First-principles data

We ran r2SCAN on Fe-alloyed Cu$_{2}$Al$_{3}$ (Fe site fraction 1/8 on the Cu sublattice) and found that its volume change relative to the constituent elements is 1.85 %, its enthalpy of formation is -0.226 eV/atom and its energy above competing phases is -0.016 eV/atom.
We ran r2SCAN on co-substituted Pt$_{3}$In (Co on 2/15 Pt sites, Sb on 1/5 In sites) and found that its volume change relative to the constituent elements is -10.52 %, its enthalpy of formation is -0.3600 eV/atom and its energy above competing phases is 0.0430 eV/atom.
When Sb-alloyed PtGa$_{2}$ (Sb site fraction 6/14 on the Ga sublattice) is calculated with r2SCAN (remark: it fails the test of stability), the volume change relative to the constituent elements is -6.90 %, the enthalpy of formation is -0.4800 eV/atom and the energy above competing phases is 0.1073 eV/atom.
We ran r2SCAN on the Ni$_{3}$Sn$_{4}$ intermetallic and found that its volume change relative to the constituent elements is -12.5 %, its enthalpy of formation is -165.2 kJ/mol and its energy above competing phases is -7.7 kJ/mol.
When Ni3Ga4 with Cu on 12 of 24 Ni sites and Al on 16 of 32 Ga sites is calculated with r2SCAN, the volume change relative to the constituent elements is -8.41 %, the enthalpy of formation is -0.340 eV/atom and the energy above competing phases is 0.033 eV/atom.
When CuSn with Pd on 1 of 10 Cu sites and Zn on 5 of 10 Sn sites is calculated with r2SCAN (remark: it fails the test of stability), the volume change relative to the constituent elements is -5.55 %, the enthalpy of formation is -0.0326 eV/atom and the energy above competing phases is 0.099 eV/atom.
We ran r2SCAN on Pb-alloyed Cu$_{10}$Sn$_{3}$ (Pb site fraction 3/6 on the Sn sublattice) (remark: it fails the test of stability) and found that its volume change relative to the constituent elements is -7.90 %, its enthalpy of formation is 0.1002 eV/atom and its energy above competing phases is 0.11 eV/atom.
When Cu-alloyed NiIn (Cu site fraction 2/12 on the Ni sublattice) is calculated with r2SCAN, the volume change relative to the constituent elements is -6.85 %, the enthalpy of formation is -0.201 eV/atom and the energy above competing phases is 0.0027 eV/atom.
When the Ag$_{3}$Sn intermetallic is calculated with r2SCAN, the volume change relative to the constituent elements is -5.20 %, the enthalpy of formation is -5.16 kJ/mol and the energy above competing phases is -5.2 kJ/mol.
When Pd5Pb3 is calculated with r2SCAN, the volume change relative to the constituent elements is -9.77 %, the enthalpy of formation is -232.8 kJ/mol, the energy above competing phases is -4.56 kJ/mol, the E-modulus is 82.4 GPa, the bulk modulus (K) is 112 GPa and the isotropic shear modulus G is 30 GPa.
When Bi-alloyed Cu$_{4}$Al (Bi site fraction 1/4 on the Al sublattice) is calculated with r2SCAN (remark: it fails the test of stability), the volume change relative to the constituent elements is -3.30 %, the enthalpy of formation is -0.00273 eV/atom and the energy above competing phases is 0.11 eV/atom.
We ran r2SCAN on Au3In with Ni on 7 of 18 Au sites and Bi on 1 of 6 In sites (remark: it fails the test of stability) and found that its volume change relative to the constituent elements is -9.20 %, its enthalpy of formation is -0.0362 eV/atom and its energy above competing phases is 0.081 eV/atom.